Computed values

We ran r²SCAN on YSn2 (Cmcm) and found that its R at λ = 450 nm is 51 %, its R at λ = 550 nm is 54 %, its R at λ = 633 nm is 56 % and its R at λ = 650 nm is 57 %.
When V$_{2}$RuGe (P2$_{1}$/m) is calculated with r²SCAN, the R at λ = 450 nm is 58 %, the R at λ = 550 nm is 57 %, the R at λ = 633 nm is 59 % and the R at λ = 650 nm is 59 %.
We ran r²SCAN on ScZr$_{2}$ (Cmcm) and found that its R at λ = 450 nm is 60 %, its R at λ = 550 nm is 58 %, its R at λ = 633 nm is 59 % and its R at λ = 650 nm is 58 %.
When CuPt$_{4}$Se$_{8}$ (F$\bar{4}$3m) is calculated with r²SCAN, the R at λ = 450 nm is 49 %, the R at λ = 550 nm is 46 %, the R at λ = 633 nm is 42 % and the R at λ = 650 nm is 42 %.
We ran r²SCAN on Y$_{2}$RuGaC (P4/mmm) and found that its R at λ = 450 nm is 59 %, its R at λ = 550 nm is 52 %, its R at λ = 633 nm is 54 % and its R at λ = 650 nm is 54 %.
We ran r²SCAN on MgRhPt$_{6}$ (P4/mmm) and found that its R at λ = 450 nm is 66 %, its R at λ = 550 nm is 71 %, its R at λ = 633 nm is 73 % and its R at λ = 650 nm is 73 %.
We ran r²SCAN on Y3Zn2Ga (P4/mmm) and found that its R at λ = 450 nm is 54 %, its R at λ = 550 nm is 53 %, its R at λ = 633 nm is 53 % and its R at λ = 650 nm is 54 %.
We ran r²SCAN on Sc$_{5}$NiPd$_{4}$ (P4/mmm) and found that its R at λ = 450 nm is 26 %, its R at λ = 550 nm is 41 %, its R at λ = 633 nm is 52 % and its R at λ = 650 nm is 54 %.